We ran r2SCAN on In1 Pt2 Ti2 (space group P4/mbm) and found that its E_above_hull is 14 meV atom⁻¹, its E$_{coh}$ is 5.48 eV atom⁻¹, its density of states at the Fermi energy is 0.64 per eV per atom, its band-structure Sommerfeld coefficient γ$_{band}$ is 7.60 mJ/(mol K²), its density ρ is 11.67 g/cm³ and its heat of formation with spin-orbit effects included is -0.849 eV atom⁻¹.
We ran r2SCAN+rVV10 on La3Pt2 (space group R-3m) and found that its E_above_hull is 93 meV atom⁻¹, its E$_{coh}$ is 5.92 eV atom⁻¹, its density of states at the Fermi energy is 0.88 per eV per atom, its band-structure Sommerfeld coefficient γ$_{band}$ is 10.35 mJ/(mol K²), its density ρ is 8.51 g/cm³ and its heat of formation with spin-orbit effects included is -0.898 eV atom⁻¹.
When Ge4 Mg1 Sr2 Zn3 (space group P$\bar{4}$m2) is calculated with r2SCAN, the E_above_hull is 1 meV atom⁻¹, the E$_{coh}$ is 2.98 eV atom⁻¹, the density of states at the Fermi energy is 0.24 per eV per atom, the band-structure Sommerfeld coefficient γ$_{band}$ is 5.6 mJ/(mol K²) and the density ρ is 5.45 g/cm³.
When Au1 Ga1 Sb1 (space group P$\bar{1}$) is calculated with r2SCAN, the E_above_hull is 121 meV atom⁻¹, the E$_{coh}$ is 2.99 eV atom⁻¹, the density of states at the Fermi energy is 0.30 per eV per atom, the band-structure Sommerfeld coefficient γ$_{band}$ is 2.16 mJ/(mol K²), the density ρ is 9.48 g/cm³ and the heat of formation with spin-orbit effects included is -0.063 eV atom⁻¹.
When Cu2 La2 Y1 (space group P4/mbm) is calculated with r2SCAN, the E_above_hull is 78 meV atom⁻¹, the E$_{coh}$ is 4.04 eV atom⁻¹, the density of states at the Fermi energy is 0.98 per eV per atom, the band-structure Sommerfeld coefficient γ$_{band}$ is 11.60 mJ/(mol K²) and the density ρ is 6.29 g/cm³.
When YAuAl3 (space group I4mm) is calculated with r2SCAN, the E_above_hull is 0.0 meV atom⁻¹, the E$_{coh}$ is 4.31 eV atom⁻¹, the density of states at the Fermi energy is 0.24 per eV per atom, the band-structure Sommerfeld coefficient γ$_{band}$ is 2.85 mJ/(mol K²), the density ρ is 6.27 g/cm³ and the heat of formation with spin-orbit effects included is -0.673 eV atom⁻¹.
We ran r2SCAN on Sc3Ni8Ga (space group R3m) and found that its E_above_hull is 17 meV atom⁻¹, its E$_{coh}$ is 4.80 eV atom⁻¹, its density of states at the Fermi energy is 0.84 per eV per atom, its band-structure Sommerfeld coefficient γ$_{band}$ is 23.8 mJ/(mol K²) and its density ρ is 7.18 g/cm³.
When Co1 H2 Sb1 U1 (space group P6$_3$/mmc) is calculated with r2SCAN, the E_above_hull is 5 meV atom⁻¹, the E$_{coh}$ is 3.88 eV atom⁻¹, the density of states at the Fermi energy is 0.41 per eV per atom, the band-structure Sommerfeld coefficient γ$_{band}$ is 4.85 mJ/(mol K²), the density ρ is 10.41 g/cm³ and the heat of formation with spin-orbit effects included is -0.388 eV atom⁻¹.